Calculated properties

According to r2SCAN+rVV10 with HSE06 band edges, a film of NaCl(100) on InGaN2(010) [wurtzite (10-10)] has a valence band offset of NaCl with respect to InGaN2 of -2.51 eV and a conduction band offset of NaCl with respect to InGaN2 of 2.58 eV.
According to r2SCAN+rVV10 with HSE06 band edges, a film of InSe(0001) (P63/mmc) on Si(110), lattice match 3 has a valence band offset of InSe with respect to Si of 0.235 eV and a conduction band offset of InSe with respect to Si of 0.241 eV.
According to r2SCAN+rVV10 with HSE06 band edges, a film of CaF2(110) on ZnSnP2(110) has a valence band offset of CaF2 with respect to ZnSnP2 of -5.12 eV and a conduction band offset of CaF2 with respect to ZnSnP2 of 2.66 eV.
At the r2SCAN+rVV10 with HSE06 band edges level, a film of K2SiF6(110) on GaAs(110) shows a valence band offset of K2SiF6 with respect to GaAs of -6.11 eV and a conduction band offset of K2SiF6 with respect to GaAs of 2.79 eV.
At the r2SCAN+rVV10 with HSE06 band edges level, F-43m InP(110) on I4/mmm Ba2HfS4(001) shows a valence band offset of InP with respect to Ba2HfS4 of 0.807 eV and a conduction band offset of InP with respect to Ba2HfS4 of 0.566 eV.
At the r2SCAN+rVV10 with HSE06 band edges level, a film of La2Hf2O7(110) on cubic CdSe(110) shows a valence band offset of La2Hf2O7 with respect to CdSe of -1.25 eV and a conduction band offset of La2Hf2O7 with respect to CdSe of 3.27 eV.
At the r2SCAN+rVV10 with HSE06 band edges level, a film of BaCu2O2(001) on Ca3WO6(001) shows a valence band offset of BaCu2O2 with respect to Ca3WO6 of 1.61 eV and a conduction band offset of BaCu2O2 with respect to Ca3WO6 of -0.430 eV.
According to r2SCAN+rVV10 with HSE06 band edges, a film of Mg2Ge(111) on Si(110), lattice match 3 has a valence band offset of Mg2Ge with respect to Si of 0.282 eV and a conduction band offset of Mg2Ge with respect to Si of -0.413 eV.
According to r2SCAN+rVV10 with HSE06 band edges, a film of SiC(110) (F-43m) on Ca4As2O(101), lattice match 3 has a valence band offset of SiC with respect to Ca4As2O of -1.65 eV and a conduction band offset of SiC with respect to Ca4As2O of -1.28 eV.
At the r2SCAN+rVV10 with HSE06 band edges level, F-43m ScPdSb(110) on Fd-3m Si(110) shows a valence band offset of ScPdSb with respect to Si of 0.597 eV and a conduction band offset of ScPdSb with respect to Si of -0.119 eV.
At the HSE06 level, a film of InAs(110) on cubic CdS(110) shows a valence band offset of InAs with respect to CdS of 1.40 eV.
According to r2SCAN+rVV10 with HSE06 band edges, I4/mmm Na2HgO2(110) on P-4m2 InGaAs2(100) [zincblende (110)] has a valence band offset of Na2HgO2 with respect to InGaAs2 of -2.23 eV and a conduction band offset of Na2HgO2 with respect to InGaAs2 of 0.01 eV.
According to r2SCAN+rVV10 with HSE06 band edges, F-43m GaP(100) on I41/a SrMoO4(001) has a valence band offset of GaP with respect to SrMoO4 of 4.26 eV and a conduction band offset of GaP with respect to SrMoO4 of 1.29 eV.
At the r2SCAN+rVV10 with HSE06 band edges level, a film of La2Zr2O7(110) on BaZrO3(110) shows a valence band offset of La2Zr2O7 with respect to BaZrO3 of 0.02 eV and a conduction band offset of La2Zr2O7 with respect to BaZrO3 of 0.89 eV.
At the r2SCAN+rVV10 with HSE06 band edges level, a film of Rb2O(110) on SrTiO3(100), lattice match 3 shows a valence band offset of Rb2O with respect to SrTiO3 of 0.612 eV and a conduction band offset of Rb2O with respect to SrTiO3 of 0.0231 eV.
At the r2SCAN+rVV10 with HSE06 band edges level, Fm-3m MgO(100) on Amm2 KNbO3(100) shows a valence band offset of MgO with respect to KNbO3 of 0.868 eV and a conduction band offset of MgO with respect to KNbO3 of 4.27 eV.